Computed values

[r²SCAN] scheelite ThGeO₄, (101)-oriented surface, terminated by O over Ge, from the bulk band edges: surface IP = 7.71 eV
[r²SCAN] HgZn₂Be₃Te₆ (Pmc2₁), (010)-oriented surface: surface IP = 4.95 eV
[HSE06] Sr2Cu3O4Cl2 (I4/mmm), (112) surface, ending in Cu2O2 over Sr, from the bulk band edges: surface IP = 4.76 eV
[r2SCAN+rVV10] Hg₂ZnS₃ (Imm2), (010)-oriented surface: surface IP = 5.94 eV
[HSE06] RbLi₂BiCl₆ (R-3), (11-20)-oriented surface, slab thickness = 6.6 Å (remark: doubtful: the cells may differ in a second way, such as a distortion that only some of them made, so their differences needn't come from the stated change): surface IP = 7.80 eV
[r²SCAN] ScAsSe (Pnma), (001)-oriented surface, slab thickness = 13.6 Å: surface IP = 5.02 eV
[r²SCAN] Cs₃As₅O₉ (P31m), (11-20)-oriented surface, terminated by As over O, from the bulk band edges: surface IP = 5.93 eV
[r²SCAN] BaZrV₂O₈ (P-3m1), (10-12)-oriented surface, terminated by O over O, from the bulk band edges: surface IP = 7.64 eV
[r²SCAN] Ba₃BiRuIrO₉ (Cc), (010)-oriented surface, terminated by a half-occupied layer of Ba₂Bi₂O₂ over 4 O, from the bulk band edges: surface IP = 3.11 eV
[HSE06] CuMgZnF₆ (P4₂nm), (001)-oriented surface, terminated by ZnF₂ over MgF₂, from the bulk band edges: surface IP = 8.08 eV
[r²SCAN] α-Hf₂O(PO₄)₂, (20-1)-oriented surface, terminated by O over O and P, from the bulk band edges: surface IP = 8.31 eV
[r²SCAN] SrTeO₃ (P2₁/c), (001)-oriented surface, terminated by O over Sr, from the bulk band edges: surface IP = 5.34 eV
[r²SCAN] SrPO₃F (P2₁/c), (001)-oriented surface, terminated by O over OF, from the bulk band edges: surface IP = 7.56 eV
[r²SCAN] ZnGa2SiAs4 (I-42m), (110) surface, ending in Ga2As2 over ZnSiAs2, from the bulk band edges: surface IP = 5.15 eV
[PBEsol] alpha-Ga₂O₃, (0001)-oriented surface: surface IP = 6.92 eV
[r2SCAN+rVV10] PbCrO₄ (I4₁/amd), (100)-oriented surface, treated as non-magnetic: surface IP = 7.37 eV